First-principles data

beta-TeI | optB86b-vdW | M_tot 0.00 μB per formula unit